Calculated properties

formula, space group, system, functional, remark, defect formation energy [eV]
AlAs2Ga2Sb, Pm, "V_As^0 (site 4 of 4), 24-atom supercell, referenced to the pure elements", HSE, doubtful: it includes the strain energy of another functional's geometry, 3.78
ICl, Cm, "neutral I-on-Cl antisite (1-fold site), 32-atom cell, I-rich", rVV10, -, -0.81
EuMoO4F, P21/c, "neutral O vacancy, site 4e at 0.5 0.07 0.66, O-rich", r²SCAN, -, -0.39
AlGaS2, C2/c, "V_Ga^0, gallium-rich environment", r²SCAN+rVV10, -, 0.55
GaAl2As3, Pm, "neutral As vacancy (site 1 of 6), 24-atom cell, from the pure elements", PBEsol+D3, doubtful: it includes the strain energy of another functional's geometry, 3.43
PdSe, P42/m, "neutral Pd vacancy, site 2e at 0 0 0.25, Pd-rich", r²SCAN, -, 1.96
Hf5N2, C2/c, "neutral Hf vacancy, site 8f at 0.1 0.43 0.96, Hf-rich", r²SCAN, -, 3.72
chalcopyrite BCuSe2, -, "V_Se^0, selenium-rich environment", r²SCAN, -, 2.70
Si, C2/m, "O_i^0, 54-atom supercell, referenced to the pure elements", HSE, doubtful: it includes the strain energy of another functional's geometry, -3.29
Nb14PtRu, Cmmm, "Pt_Nb^0 (site 2 of 6), 32-atom supercell, referenced to the pure elements", MACE-MPA-0 (machine-learned potential), -, -1.18
CuAl2-type BMo2, -, "V_Mo^0, molybdenum-rich environment", r²SCAN, "Another defect let the crystal relax to a form that is 6 meV per atom lower, so the crystal may be unstable, though in a metal so small a gain may come from the sampling of k-points", 2.77
Mg3RhCu2, P-3m1, "neutral O interstitial, 36-atom cell, from the pure elements", SevenNet-0 (machine-learned potential), -, -1.54